Calculated properties

* Sr₂ErCu₂GaO₇ in Ima2: r2SCAN meta-GGA stiffness matrix element C11 176 GPa, stiffness matrix element C12 65.7 GPa, stiffness matrix element C13 61.9 GPa, stiffness matrix element C22 236 GPa, stiffness matrix element C23 84.0 GPa, stiffness matrix element C33 266 GPa
* Cd3Se2S in Cc, Se vacancy, site 4a at 0.38 0.08 0.13: DD-RSH-CAM charge-state transition level (+2/0) referenced to the VBM 1.56 eV, charge-state transition level (+2/0) under the CBM 0.64 eV
* Ag₂CdSiSe₂S₂ in C2, Ag vacancy (VAg): r²SCAN with HSE06 band edges charge-state transition level (0/-1) referenced to the VBM 0.15 eV, charge-state transition level (0/-1) under the CBM 1.57 eV
* U₅Ge₄ in P6₃/mcm: r2SCAN meta-GGA formation energy per atom -0.38 eV/atom